Calculated properties

TbSF in P4/nmm
functional: r2SCAN + spin-orbit coupling
S (undoped, τ ∝ 1/DOS, 900 K): -866 μV K⁻¹